[r²SCAN] ZrCoZnAl [F-43m]: energy above the convex hull = 109 meV/atom, cohesion energy = 4.24 eV atom⁻¹, density of states at the Fermi level = 0.19 per eV per atom, Sommerfeld constant without mass enhancement = 1.76 mJ/(mol K²), density = 6.73 g/cm³
[r²SCAN+rVV10] SrZn2Bi2 [I4/mmm]: energy above the convex hull = 117 meV/atom, cohesion energy = 2.43 eV atom⁻¹, density of states at the Fermi level = 0.24 per eV per atom, Sommerfeld constant without mass enhancement = 2.80 mJ/(mol K²), density = 7.87 g/cm³, formation energy with SOC = -0.330 eV atom⁻¹
[r²SCAN] Ta4AuC3 [P6_3/mmc]: energy above the convex hull = 27 meV/atom, cohesion energy = 7.86 eV atom⁻¹, density of states at the Fermi level = 0.41 per eV per atom, Sommerfeld constant without mass enhancement = 7.84 mJ/(mol K²), density = 15.36 g/cm³, formation energy with SOC = -0.601 eV atom⁻¹
[r²SCAN] AcPtAl4Si2 [P4/mmm]: energy above the convex hull = 0.0 meV/atom, cohesion energy = 4.79 eV atom⁻¹, density of states at the Fermi level = 0.26 per eV per atom, Sommerfeld constant without mass enhancement = 4.88 mJ/(mol K²), density = 6.42 g/cm³, formation energy with SOC = -0.673 eV atom⁻¹